Computed values

Compound  Symmetry  System  Theory  Remark  Result
ditellurium pentoxide (001) [P21]/alumina (01-12) [R-3c] interface, coincidence cell 2  -  -  r²SCAN+rVV10 with HSE06 band edges  -  valence offset (film less substrate) 0.307 eV; conduction offset (film less substrate) -4.55 eV
ordered Ge0.5Si0.5C  P-6m2, hexagonal  pressure: 1.5 GPa  PBEsol+D3  -  computed smallest direct gap 1.298 eV
CdN2Si  I-42d, tetragonal  -  r2SCAN  -  highest polar longitudinal frequency 1004 cm-1
V4CoIr5  P4/mmm  -  r2SCAN  -  colour CIELAB (L*) 82; colour CIELAB (a*) 0.00; colour CIELAB (b*) -2; colour CIELAB (C*) 2
CoPt5  P-62m  -  r2SCAN  doubtful: the result may have an error that comes from the set-up or the analysis  lowest optical phonon at the zone centre (negative if imaginary) -139.6 cm⁻¹
orthorhombic Ba2Cu3O7Yb  -  -  r2SCAN  -  resistivity times mean free path along worst axis 785 ×10⁻¹⁶ Ω m²
amorphous tantalum hafnium oxide (Hf/(Ta+Hf) = 0.29)  -  -  r²SCAN+rVV10  a learned potential made the glass  electronic dielectric constant 4.31; static dielectric constant 20.2
Cl12Cu5Sb  C2/m, monoclinic  -  r²SCAN+rVV10  -  distance to the next valence band of its spin 0.65 eV